1. LiSr3Be3(BO3)3F4 in R3m: r²SCAN refractive index for light polarized perpendicular to the c axis 1.599, refractive index for light polarized along the c axis 1.543
2. Ag9Au2Sb (silver gold antimonide) in P4/mmm, #123, 121Sb Mössbauer spectroscopy: r²SCAN isomeric shift of Sb referred to InSb -1.46 mm/s, quadrupole coupling eQV_zz at the Sb site -3.51 mm/s, electric field gradient Vzz at Sb 8.00 ×10²¹ V/m², asymmetry parameter η of the Sb EFG tensor 0.00
3. Sr-Mg-Zn compound SrMg2Zn2 in I4/mmm, #139: r²SCAN lowest optical phonon frequency at Γ (imaginary shown as negative) 100.5 cm^-1
4. Al2Se2ICl in Cm, #8: r²SCAN+rVV10 volume per atom 29.6 Å³ per atom